Computed values

According to r2SCAN shifted to the HSE06 gap, Cu2SO4 in C2/c has a lowest photon energy with direct absorption coefficient α_dir ≥ 1 μm⁻¹ of 3.81 eV, a calculated offset of the absorption onset above the band gap of 0.77 eV, a lowest photon energy with direct absorption coefficient α_dir ≥ 10 μm⁻¹ of 4.37 eV, an α_dir(589 nm) of 0.00 per μm and an ideal solar cell efficiency η (thickness L = 0.5 μm, direct absorption) of 0.6 %.
According to r2SCAN shifted to the HSE06 gap, BiI3O9 in P2_1/c has a lowest photon energy with direct absorption coefficient α_dir ≥ 1 μm⁻¹ of 4.53 eV, a calculated offset of the absorption onset above the band gap of 0.27 eV, a lowest photon energy with direct absorption coefficient α_dir ≥ 10 μm⁻¹ of 4.71 eV, an α_dir(589 nm) of 0.00 per μm and an ideal solar cell efficiency η (thickness L = 0.5 μm, direct absorption) of 0.0 %.
According to r2SCAN shifted to the HSE06 gap, AcLiOS in P4/nmm has a lowest photon energy with direct absorption coefficient α_dir ≥ 1 μm⁻¹ of 4.82 eV, a calculated offset of the absorption onset above the band gap of 0.63 eV, a lowest photon energy with direct absorption coefficient α_dir ≥ 10 μm⁻¹ of 5.19 eV, an α_dir(589 nm) of 0.00 per μm and an ideal solar cell efficiency η (thickness L = 0.5 μm, direct absorption) of 0.0 %.
At the r2SCAN shifted to the HSE06 gap level, TcBa2F8 in C2/m shows a lowest photon energy with direct absorption coefficient α_dir ≥ 1 μm⁻¹ of 6.29 eV, a calculated offset of the absorption onset above the band gap of 1.99 eV, a lowest photon energy with direct absorption coefficient α_dir ≥ 10 μm⁻¹ of 7.31 eV, an α_dir(589 nm) of 0.00 per μm and an ideal solar cell efficiency η (thickness L = 0.5 μm, direct absorption) of 0.0 %.
According to r2SCAN+U+rVV10 shifted to the HSE06 gap, VPbNa2Br6 in R3 has a lowest photon energy with direct absorption coefficient α_dir ≥ 1 μm⁻¹ of 3.61 eV, a calculated offset of the absorption onset above the band gap of 0.22 eV, a lowest photon energy with direct absorption coefficient α_dir ≥ 10 μm⁻¹ of 4.38 eV, an α_dir(589 nm) of 0.00 per μm and an ideal solar cell efficiency η (thickness L = 0.5 μm, direct absorption) of 0.8 %.
At the r2SCAN shifted to the HSE06 gap level, BeBaS2 in Ama2 shows a lowest photon energy with direct absorption coefficient α_dir ≥ 1 μm⁻¹ of 4.04 eV, a calculated offset of the absorption onset above the band gap of 0.26 eV, a lowest photon energy with direct absorption coefficient α_dir ≥ 10 μm⁻¹ of 4.26 eV, an α_dir(589 nm) of 0.00 per μm and an ideal solar cell efficiency η (thickness L = 0.5 μm, direct absorption) of 0.0 %.
At the r2SCAN shifted to the HSE06 gap level, Cd2LiK3H8 in P-3m1 shows a lowest photon energy with direct absorption coefficient α_dir ≥ 1 μm⁻¹ of 5.30 eV, a calculated offset of the absorption onset above the band gap of 0.55 eV, a lowest photon energy with direct absorption coefficient α_dir ≥ 10 μm⁻¹ of 5.44 eV, an α_dir(589 nm) of 0.00 per μm and an ideal solar cell efficiency η (thickness L = 0.5 μm, direct absorption) of 0.0 %.
At the r2SCAN+U shifted to the HSE06 gap level, VCaP2O7 in P2_1/c shows a lowest photon energy with direct absorption coefficient α_dir ≥ 1 μm⁻¹ of 4.69 eV, a calculated offset of the absorption onset above the band gap of 0.58 eV, a lowest photon energy with direct absorption coefficient α_dir ≥ 10 μm⁻¹ of 8.01 eV, an α_dir(589 nm) of 0.00 per μm and an ideal solar cell efficiency η (thickness L = 0.5 μm, direct absorption) of 0.0 %.
According to r2SCAN shifted to the HSE06 gap with spin–orbit coupling, Pb2O(CO3) in P212121 has a lowest photon energy with direct absorption coefficient α_dir ≥ 1 μm⁻¹ of 4.29 eV, a calculated offset of the absorption onset above the band gap of 0.09 eV, a lowest photon energy with direct absorption coefficient α_dir ≥ 10 μm⁻¹ of 4.53 eV, an α_dir(589 nm) of 0.00 per μm and an ideal solar cell efficiency η (thickness L = 0.5 μm, direct absorption) of 0.0 %.
At the r2SCAN+U shifted to the HSE06 gap level, Pb2Mn3H2P4O16 in P2_1/c shows a lowest photon energy with direct absorption coefficient α_dir ≥ 1 μm⁻¹ of 4.85 eV, a calculated offset of the absorption onset above the band gap of 0.09 eV, a lowest photon energy with direct absorption coefficient α_dir ≥ 10 μm⁻¹ of 6.26 eV, an α_dir(589 nm) of 0.00 per μm and an ideal solar cell efficiency η (thickness L = 0.5 μm, direct absorption) of 0.0 %.
According to r2SCAN shifted to the HSE06 gap, Ti2CaSrGe2O10 in P2_1 has a lowest photon energy with direct absorption coefficient α_dir ≥ 1 μm⁻¹ of 4.71 eV, a calculated offset of the absorption onset above the band gap of 0.18 eV, a lowest photon energy with direct absorption coefficient α_dir ≥ 10 μm⁻¹ of 5.02 eV, an α_dir(589 nm) of 0.00 per μm and an ideal solar cell efficiency η (thickness L = 0.5 μm, direct absorption) of 0.0 %.
At the r2SCAN+rVV10 shifted to the HSE06 gap level, RbMgAsI6 in P312 shows a lowest photon energy with direct absorption coefficient α_dir ≥ 1 μm⁻¹ of 3.25 eV, a calculated offset of the absorption onset above the band gap of 0.03 eV, a lowest photon energy with direct absorption coefficient α_dir ≥ 10 μm⁻¹ of 3.29 eV, an α_dir(589 nm) of 0.00 per μm and an ideal solar cell efficiency η (thickness L = 0.5 μm, direct absorption) of 2.5 %.
At the r2SCAN+U shifted to the HSE06 gap level, beta-CoSO4 shows a lowest photon energy with direct absorption coefficient α_dir ≥ 1 μm⁻¹ of 5.04 eV, a calculated offset of the absorption onset above the band gap of 0.02 eV, a lowest photon energy with direct absorption coefficient α_dir ≥ 10 μm⁻¹ of 5.65 eV, an α_dir(589 nm) of 0.00 per μm and an ideal solar cell efficiency η (thickness L = 0.5 μm, direct absorption) of 0.0 %.
At the r2SCAN shifted to the HSE06 gap level, SnLiCsO3 in P2_1/m shows a lowest photon energy with direct absorption coefficient α_dir ≥ 1 μm⁻¹ of 4.34 eV, a calculated offset of the absorption onset above the band gap of 0.24 eV, a lowest photon energy with direct absorption coefficient α_dir ≥ 10 μm⁻¹ of 5.18 eV, an α_dir(589 nm) of 0.00 per μm and an ideal solar cell efficiency η (thickness L = 0.5 μm, direct absorption) of 0.0 %.
According to r2SCAN shifted to the HSE06 gap, NpCa3Li2O6 in C2/m has a lowest photon energy with direct absorption coefficient α_dir ≥ 1 μm⁻¹ of 3.90 eV, a calculated offset of the absorption onset above the band gap of 0.16 eV, an α_dir(589 nm) of 0.00 per μm and an ideal solar cell efficiency η (thickness L = 0.5 μm, direct absorption) of 0.2 %.
At the r2SCAN shifted to the HSE06 gap level, BaSeHF in Amm2 shows a lowest photon energy with direct absorption coefficient α_dir ≥ 1 μm⁻¹ of 3.82 eV, a calculated offset of the absorption onset above the band gap of 0.04 eV, a lowest photon energy with direct absorption coefficient α_dir ≥ 10 μm⁻¹ of 5.02 eV, an α_dir(589 nm) of 0.00 per μm and an ideal solar cell efficiency η (thickness L = 0.5 μm, direct absorption) of 0.2 %.